{"formula": "monoclinic V2NaBr8", "sg": "C2/m, monoclinic", "xc": "r2SCAN+U+rVV10", "shortest V–Br bond length [Å]": 2.31, "shortest Na–Br bond length [Å]": 2.94}
{"formula": "rhombohedral Zn2Ni2NbTi2", "sg": "R-3m, rhombohedral", "xc": "r²SCAN", "shortest Ni–Zn bond length [Å]": 2.41, "shortest Ti–Ni bond length [Å]": 2.44, "shortest Nb–Zn bond length [Å]": 2.74}
{"formula": "Cs5AuPoO2", "sg": "P4/mmm", "xc": "r2SCAN+rVV10", "shortest Au–O bond length [Å]": 2.00, "shortest Cs–O bond length [Å]": 2.87, "shortest Cs–Po bond length [Å]": 4.00}
{"formula": "orthorhombic AlMnBa2Te5", "sg": "Cmc2_1, orthorhombic", "xc": "r2SCAN+rVV10", "shortest Al–Te bond length [Å]": 2.57, "shortest Mn–Te bond length [Å]": 2.72, "shortest Ba–Te bond length [Å]": 3.40}
{"formula": "tetragonal In9Y5Li2", "sg": "P4/nmm, tetragonal", "xc": "r²SCAN", "first-neighbor distance r(Li–Li) [Å]": 2.76, "shortest Li–In bond length [Å]": 2.77, "first-neighbor distance r(In–In) [Å]": 2.98, "shortest Y–In bond length [Å]": 3.10}
{"formula": "tetragonal In2Ir4SrGe4", "sg": "I-42m, tetragonal", "xc": "r²SCAN", "shortest Ir–Ge bond length [Å]": 2.37, "shortest Ir–In bond length [Å]": 2.77, "shortest Sr–Ge bond length [Å]": 3.23}
{"formula": "trigonal CdHgPbF6", "sg": "P-31c, trigonal", "xc": "r²SCAN", "shortest Cd–F bond length [Å]": 2.23, "shortest Hg–F bond length [Å]": 2.31, "shortest Pb–F bond length [Å]": 2.46}
{"formula": "Mn16GeC4", "sg": "C2/m", "xc": "r²SCAN", "shortest Mn–C bond length [Å]": 1.94, "first-neighbor distance r(Mn–Mn) [Å]": 2.41, "shortest Mn–Ge bond length [Å]": 2.53}